First-principles data

Compound, Space group, Method, Result
calcium selenide, P6_3/mmc, PBEsol, volume of the conventional unit cell (4 atoms) 102.9 Å³
Al4BiAsSb2, R3m, rev-vdW-DF2, unit-cell volume (hexagonal axes) 691.5 Å³; number of formula units Z 3
NiInCl3, Pm-3m, r2SCAN+U+rVV10, conventional cell volume (5 atoms) 110.6 Å³
Co2PtNiCu4, P3m1, r2SCAN, volume of the conventional unit cell (8 atoms) 95.70 Å³
ThCr2Si2-type BaNi2As2, -, PBEsol, conventional cell volume 193.0 Å³; number of atoms in the cell 10; volume per atom 19.30 Å³
carbon dioxide phase III, -, MACE-MPA-0+D3(BJ) (machine-learned potential), unit cell volume 202.0 Å³; number of atoms in the cell 12
VCr2AlB4, Pmmm, r2SCAN, conventional cell volume 70.72 Å³; number of formula units Z 1
Al10N8AsP, C222, PET-MAD-S 1.6 (machine-learned potential), cell volume 485.6 Å³; number of atoms in the cell 40